Simulation summary

MgLaAgP2 (#8) | r²SCAN | conventional cell volume (Z = 2): 221.2 Å³